We ran GGA-PBEsol on K₂Mg₃PbP₄ (C222) and found that its bulk modulus K is 24 GPa.
When CrSO4·3H2O (Cc) is calculated with r²SCAN+U, the Cr phonon band center is 217 cm-1, the H phonon band center is 1686 cm-1, the S phonon band center is 676 cm-1 and the O phonon band center is 465 cm-1.
We ran HSE on La₃Hf₂O₄N₃ (Imm2) and found that its calculated smallest direct gap is 2.88 eV, its calculated E_g (with SOC) is 2.86 eV and its calculated lowest direct energy gap with spin–orbit effects is 2.86 eV.
We ran GGA-PBEsol on PtPd (P-6m2) and found that its elastic Debye temperature θ_D is 256.4 K.
We ran r²SCAN with HSE06 band edges on Mg vacancy in Mg5ZnO6 (C2/m) (site 4g at 0 0.33 0) (remark: further charges may be stable) and found that its (-2/-1) charge transition level above the VBM is 1.66 eV and its (-2/-1) charge transition level below the CBM is 3.84 eV.
We ran r²SCAN on Ca2Zn2Al (Immm) and found that its elastic modulus c44 is 29.9 GPa, its elastic modulus c55 is 22.7 GPa and its elastic modulus c66 is 54.4 GPa.
When CsSc₅S₈ (C2/m) is calculated with r²SCAN, the rms atomic displacement of cesium per Cartesian direction at 0 K is 0.052 angstrom, the rms atomic displacement of scandium per Cartesian direction at 0 K is 0.047 angstrom and the rms atomic displacement of sulfur per Cartesian direction at 0 K is 0.051 angstrom.
We ran r²SCAN shifted to the HSE06 gap with spin–orbit coupling on AgSbSeS (R3m) and found that its refractive index at 589 nm (E ⊥ c) is 4.13 and its refractive index at 589 nm for light polarized along c is 3.50.
When the aluminum self-interstitial (Alᵢ) in Al₂MoO₆ (P4₂/mnm) is calculated with r²SCAN with HSE06 band edges (remark: further charges may be stable), the unpaired-spin count for q = +3 is 0.00 and the unpaired-spin count for q = +2 is 1.
When SrLaMgRuO₆ (Pc) (absolute temperature 300 K) is calculated with r²SCAN, the 50% quantile of the κ_L-weighted phonon frequency distribution is 52 cm-1 and the 90% quantile of the κ_L-weighted phonon frequency distribution is 179 cm-1.
We ran HSE06 with spin–orbit coupling on electrons in CaGe₃S₄ (Cmcm) and found that its Seebeck coefficient (1e+18 cm⁻³ doping, 300 K) is -391 μV/K, its Seebeck coefficient (1e+19 cm⁻³ doping, 300 K) is -206 μV/K, its Seebeck coefficient (1e+20 cm⁻³ doping, 300 K) is -88 μV/K and its Seebeck coefficient (1e+21 cm⁻³ doping, 300 K) is -59 μV/K.
We ran r²SCAN on W₅Mo₇ (P2/m) and found that its average QTAIM charge of W is -0.11 e and its average QTAIM charge of Mo is 0.08 e.
When Ta6NbGa (Pm-3) is calculated with r²SCAN, the CIELAB lightness L* is 82, the CIELAB red-green coordinate a* is -1, the CIELAB b* is 4 and the metric chroma C*_ab is 4.
We ran r²SCAN with spin–orbit coupling on Li₅ReN₄ (Pmmn) and found that its valence-band spin-splitting energy is 0.00 meV, its valence-band spin-splitting constant is 0.00 eV Å, its spin-splitting energy ΔE (CB) is 0.00 meV and its conduction-band spin-splitting coefficient α is 0.00 eV Å.
We ran HSE on CoGaGe (P4/nmm) and found that its calculated electronic band gap is 0.0 eV.
When a manganese-for-hafnium substitution (MnHf) in Hf₂N₂S (Immm) (growth conditions giving the lowest defect formation energy) is calculated with r²SCAN with HSE06 band edges (remark: further charges may be stable), the formation energy in the 0 charge state with the Fermi level at the valence band maximum is 2.47 eV, the formation energy in the -1 charge state with the Fermi level at the valence band maximum is 3.08 eV, the formation energy in the -2 charge state with the Fermi level at the valence band maximum is 5.06 eV and the formation energy in the -3 charge state with the Fermi level at the valence band maximum is 9.09 eV.
When Ti₂SiCrC₄ (P3m1) is calculated with r²SCAN, the bulk modulus K is 184 GPa.
We ran HSE on BaBePuN₃ (P2₁/m) and found that its calculated electronic band gap is 0.9 eV.
We ran MACE-MPA-0 (machine-learned potential) on Sc₃VO₆ (R3) and found that its aggregate shear-wave velocity V_S is 4.303 km s⁻¹ and its elastic Debye temperature θ_D is 632.1 K.
When the CH/ZrSSe vdW heterojunction is calculated with HSE06 with r²SCAN's spin-orbit shift (remark: unreliable, as it has next to no gap), the calculated bandgap of ZrSSe is 1.38 eV and the calculated bandgap of CH is 4.32 eV.
We ran r²SCAN+rVV10 on La₂YHfAs₄ (P2/m) and found that its bulk modulus K is 89 GPa.
We ran Boltzmann equation in r²SCAN on FeTaO₄ (iron(III) tantalate) (P2/c) (temperature: 300) (remark: without scattering by spins) and found that its BTE-calculated mean phonon thermal conductivity κ_ph at 300 K using the r²SCAN functional is 7.88 W m⁻¹ K⁻¹, its lattice thermal conductivity along the least conductive direction at 300 K (BTE, r2SCAN) is 5.53 W m⁻¹ K⁻¹ and its κ_ph anisotropy ratio (max/min, 300 K, r2SCAN-BTE) is 1.72.
We ran HSE on the (101) facet of SrMgSbF (P4/nmm) (terminated by Sb over MgF, from the bulk band edges) and found that its E_vac − E_VBM is 5.1 eV.
When BaPtAs₂ (P2/m) is calculated with MACE-MPA-0 (machine-learned potential), the G_Hill is 22.86 GPa, the Young's modulus (Voigt–Reuss–Hill average) is 59.82 GPa, the polycrystalline Poisson's ratio ν (Hill average) is 0.309, the v_L (polycrystal) is 3.295 km s⁻¹, the aggregate shear-wave velocity V_S is 1.734 km s⁻¹ and the elastic Debye temperature θ_D is 194.0 K.
We ran r²SCAN+U on BaWF₆ (C2/m) and found that its average Bader volume per Ba atom is 23.3 Å³, its average Bader volume per W atom is 11.6 Å³ and its average Bader volume per F atom is 14.3 Å³.
We ran r²SCAN+D3(BJ)-ATM on YSc₂InN (P4/mmm) and found that its mean atomic volume is 19 Å^3/atom.
We ran r²SCAN on half-Heusler VCoSn (F-43m) and found that its maximum thickness-shear-mode (TSM) coupling coefficient k² is 28.6 %, its largest effective e_31 of a substrate-clamped film is 4.07 C/m² and its max. energy harvesting FoM is 36.3 GPa.
When a tin-for-bismuth substitution (SnBi) in Sc₂PBi (P6₃/mmc) (1 of 8 replaced) is calculated with OFR2, the DOS near E_F (about ±0.4 eV) is 0.507 states/eV per atom.
When Ca3AgAl3Ge2 (P-62m) is calculated with r²SCAN, the average QTAIM charge of Ca is 1.34 e, the average QTAIM charge of Ag is -1.85 e, the average QTAIM charge of Al is 0.67 e and the average QTAIM charge of Ge is -2.08 e.
When ordered GaSb₀.₇₅As₀.₂₅ (P-43m) is calculated with r²SCAN+rVV10, the average QTAIM charge of Ga is 0.46 e, the average QTAIM charge of Sb is -0.38 e and the average QTAIM charge of As is -0.70 e.
When Ba₃Sn₈Bi (P3m1) is calculated with r²SCAN, the nearest-neighbour Sn–Sn distance is 3.00 angstrom, the shortest Sn–Bi bond length is 3.15 angstrom and the shortest Ba–Sn bond length is 3.69 angstrom.
When Sr3MnSb2O9 (P-3m1) is calculated with r²SCAN+U, the O 2p orbital occupancy per atom is 5.2 and the band center ε_2p − E_F of occupied O states is -4.16 eV.